formula; space group; case; method; remark; result
Cs2SiH6; Fm-3m; neutral H interstitial, 36-atom cell; r2SCAN+D4; -; "total spin magnetic moment of the cell 1 Bohr magnetons; largest local magnetic moment (spin contribution) 0.100 Bohr magnetons"
TaNb2MoS8; P-6m2; Sc substituting for Ta, 1 in 4; MS-PBEl; doubtful; total spin magnetic moment of the cell 6.913 Bohr magnetons
SrCaSiO₄ (strontium calcium orthosilicate); P2₁/m; Sb_Si, 1 of 4 replaced; DFT-PBEsol; -; "total spin magnetic moment of the cell 1 Bohr magnetons; largest local magnetic moment (spin contribution) 0.214 Bohr magnetons"
wolframite-type magnesium molybdate; -; Sc_Mg, 1 of 4 replaced; DFT (LDA); -; "total spin magnetic moment of the cell 0.964 Bohr magnetons; largest local magnetic moment (spin contribution) 0.322 Bohr magnetons"
M-YTaO4; C2/c; Sn substituting for Y, 1 in 4; DFT (r2SCAN); doubtful: the moment doesn't fit the electron count, so bands are partly filled on this k-mesh; "total spin magnetic moment of the cell 0.625 Bohr magnetons; largest local magnetic moment (spin contribution) 0.161 Bohr magnetons"
hexagonal uranous-uranic oxide; -; Hf_U, 11.1% Hf substitution; mTASK; -; "total spin magnetic moment of the cell 3.998 Bohr magnetons; largest local magnetic moment (spin contribution) 0.735 Bohr magnetons"
Cs₃Rb₂CuSb₂; R3̄m; neutral V_Cs (next to 4 Cs, 3 Cu, 4 Rb and 3 Sb), 32-atom supercell; HLE16; -; "total spin magnetic moment of the cell 0.999 Bohr magnetons; largest local magnetic moment (spin contribution) 0.098 Bohr magnetons"
alpha-Si3N4; P31c; Re substituting for Si (site 1 of 2), 1 in 12; DFT-PBEsol; -; "total spin magnetic moment of the cell 1 Bohr magnetons; largest local magnetic moment (spin contribution) 0.441 Bohr magnetons"
Li3LuBr6; C2; neutral Lu vacancy, 50-atom cell; TASK; -; "total spin magnetic moment of the cell 1.001 Bohr magnetons; largest local magnetic moment (spin contribution) 0.197 Bohr magnetons"
Rb₄HCl₂Br; P2/m; neutral V_Rb (next to 2 Br, 3 Cl and 1 H), 32-atom supercell; DFT-PBEsol; -; "total spin magnetic moment of the cell 1 Bohr magnetons; largest local magnetic moment (spin contribution) 0.319 Bohr magnetons"
KCeSiS₄; P2₁/m; N_S (site 2 of 3), 12.5% N substitution; PBEsol+SOC; doubtful: the moment doesn't fit the electron count, so bands are partly filled on this k-mesh; "total spin magnetic moment of the cell 0.865 Bohr magnetons; largest local magnetic moment (spin contribution) 0.663 Bohr magnetons; max. abs. orbital moment on a single atom 0.580 Bohr magnetons"
Ba₂ZnN₂; I4/mmm; neutral Oᵢ, 25-atom supercell; DFT-PBEsol; -; "total spin magnetic moment of the cell 1.901 Bohr magnetons; largest local magnetic moment (spin contribution) 0.183 Bohr magnetons"